First-principles data

| formula | space group | functional | remark | result |
|---|---|---|---|---|
| HgZnS2 | Cm, #8 | r2SCAN meta-GGA | - | electronic permittivity 7.09; ionic permittivity 7.30; refractive index 2.66; birefringence 0.052; reflectance below the gap 0.206; electronic polarisability 14.4 Å³ per formula unit |
| Pt2CuGa2 | P-3m1, #164 | TM | doubtful: the cell isn't fully relaxed | formation energy -0.43 eV per atom |
| ABW-type CsAlSiO4 | - | HSE06 hybrid DFT | - | calculated band gap 6.32 eV |
| Fe2Rh4InGa | P4/mmm, #123 | r2SCAN meta-GGA | - | magnetic moment 1.10 μB per atom |
| CaY2Mg3 | P4/mmm, #123 | r2SCAN meta-GGA | - | width of hyperbolic range 0.00 eV; mean interband ε2 from 800 to 2500 nm 27 |
| BiInTeO6 | P-31c | r2SCAN meta-GGA | - | hole mass (in the ab plane) 0.81 m_e; hole mass (along c) 0.64 m_e |
| NbWMo6 | P4/mmm, #123 | r2SCAN meta-GGA | - | nearest neighbours (Mo–Mo) 2.74 Å; nearest neighbours (W–Mo) 2.74 Å; nearest neighbours (Nb–Mo) 2.75 Å |
| Pb4Te2SeS | P2/m | r2SCAN+rVV10 | - | distance to the next valence band 0.03 eV |